Calculated properties

[r2SCAN+rVV10] NaC₁₀NF₁₄ [P1̄]: electron density of states mass = 1.2 m_e, effective density of conduction states at 300 K = 3.2e+19 per cm³, distance to the next conduction band = 0.35 eV, hole density of states mass = 23 m_e, effective density of valence states at 300 K = 2.7e+21 per cm³, distance to the next valence band = 0.06 eV
[r2SCAN+rVV10] Tl₂InPuBr₈ [P2/m]: electron density of states mass = 7.3 m_e, effective density of conduction states at 300 K = 4.9e+20 per cm³, distance to the next conduction band of its spin = 0.09 eV, distance to the conduction bottom of the other spin = 0.42 eV, hole density of states mass = 18 m_e, effective density of valence states at 300 K = 1.9e+21 per cm³
[DFT (r2SCAN)] β-AgVO3 [Cm]: electron density of states mass = 6.5 m_e, effective density of conduction states at 300 K = 4.1e+20 per cm³, distance to the next conduction band = 0.02 eV, hole mass = 7.5 m_e, hole density of states mass = 13 m_e, effective density of valence states at 300 K = 1.2e+21 per cm³
[r2SCAN+U] Na4Sc3MoO8 [R-3m]: electron density of states mass = 1.9 m_e, effective density of conduction states at 300 K = 6.5e+19 per cm³, distance to the next conduction band of its spin = 0.05 eV, hole mass = 2.8 m_e, hole density of states mass = 4.1 m_e, effective density of valence states at 300 K = 2.1e+20 per cm³
[r2SCAN+U] MgNi₂Fe₃Sb(PO₄)₆ [P1]: electron density of states mass = 19 m_e, effective density of conduction states at 300 K = 2e+21 per cm³, distance to the next conduction band of its spin = 0.03 eV, distance to the conduction bottom of the other spin = 0.04 eV, hole density of states mass = 19 m_e, effective density of valence states at 300 K = 2.1e+21 per cm³
[DFT (r2SCAN)] RhRuF₆ [P312]: electron density of states mass = 17 m_e, effective density of conduction states at 300 K = 1.8e+21 per cm³, distance to the next conduction band of its spin = 0.04 eV, hole mass = 5.8 m_e, hole density of states mass = 11 m_e, effective density of valence states at 300 K = 9.3e+20 per cm³
[r2SCAN+U+rVV10] Pb₃VCl₈ [C222]: electron density of states mass = 0.52 m_e, effective density of conduction states at 300 K = 9.4e+18 per cm³, distance to the next conduction band of its spin = 0.20 eV, distance to the conduction bottom of the other spin = 0.02 eV, hole mass = 3.3 m_e, hole density of states mass = 2.6 m_e
[DFT (r2SCAN)] Na₄PdIn₃O₈ [C2/m]: electron density of states mass = 3.3 m_e, effective density of conduction states at 300 K = 1.5e+20 per cm³, distance to the next conduction band of its spin = 0.37 eV, hole mass = 8.4 m_e, hole density of states mass = 10 m_e, effective density of valence states at 300 K = 8.2e+20 per cm³
[DFT (r2SCAN)] Sc11Nb3O24 [P1]: electron density of states mass = 7.2 m_e, effective density of conduction states at 300 K = 4.9e+20 per cm³, distance to the next conduction band = 0.04 eV, hole mass = 12 m_e, hole density of states mass = 8.3 m_e, effective density of valence states at 300 K = 6e+20 per cm³
[DFT (r2SCAN)] BaCu2GeS4 [I222]: electron density of states mass = 0.46 m_e, effective density of conduction states at 300 K = 7.9e+18 per cm³, distance to the next conduction band = 1.66 eV, hole mass = 0.70 m_e, hole density of states mass = 0.70 m_e, effective density of valence states at 300 K = 1.5e+19 per cm³
[r2SCAN+rVV10] C₂₀H₃₆N₆NiS₂ [P1̄]: electron density of states mass = 18 m_e, effective density of conduction states at 300 K = 2e+21 per cm³, distance to the next conduction band = 0.40 eV, hole mass = 29 m_e, hole density of states mass = 18 m_e, effective density of valence states at 300 K = 1.9e+21 per cm³
[r2SCAN+rVV10] TlPdAuCl₆ [Cm]: electron density of states mass = 5.3 m_e, effective density of conduction states at 300 K = 3e+20 per cm³, distance to the next conduction band = 0.93 eV, hole mass = 4.9 m_e, hole density of states mass = 9.7 m_e, effective density of valence states at 300 K = 7.6e+20 per cm³